At the GGA-PBEsol level, Al3 Sc7 in #71 shows a ΔE_f of -0.31 eV/atom.